compound; space group; case; method; (PF/τ)_max (300 K) [×10¹⁰ W/(m K² s)]; (PF/τ)_max (600 K) [×10¹⁰ W/(m K² s)]; (PF/τ)_max (900 K) [×10¹⁰ W/(m K² s)]
CaMgP2Se6; R3; holes; r²SCAN with spin–orbit coupling; 12; 17; 22
CuYCaSe3; Cmcm; holes; HSE06 with spin–orbit coupling; 5.1; 16; 27
Li2SnTeO6; Pnn2; electrons; r²SCAN with spin–orbit coupling; 2.8; 7.6; 14
AuAsTe; Pca2_1; electrons; HSE06 with spin–orbit coupling; 10; 33; 58